Crystal; Space group; Method; Result
GeI2; P-3m1; r2SCAN+rVV10; "calculated band gap of the monolayer 2.42 eV; calculated monolayer direct band gap 2.76 eV; calculated single-layer band gap including spin-orbit interaction 2.29 eV"
LiHgI3; Cmc21; HSE06; calculated band gap of the monolayer 2.83 eV
C4H2N5NaO; P2_1/c, #14; HSE06; calculated band gap of the monolayer 5.04 eV
CaMn3Cl8; R-3m; HSE06; calculated band gap of the monolayer 4.93 eV
AsTe2; C2/m, #12; r2SCAN+rVV10; "calculated band gap of the monolayer 0.61 eV; calculated monolayer direct band gap 1.18 eV; calculated single-layer band gap including spin-orbit interaction 0.51 eV"
C12H8CdN10S2; Aea2, #41; HSE06; calculated band gap of the monolayer 3.19 eV
Cr2USe6; C2/m, #12; r2SCAN+rVV10; "calculated band gap of the monolayer 0.00 eV; calculated single-layer bandgap for one spin direction 1.03 eV"
Pd3As2S8; P-3m1; HSE06; calculated band gap of the monolayer 2.55 eV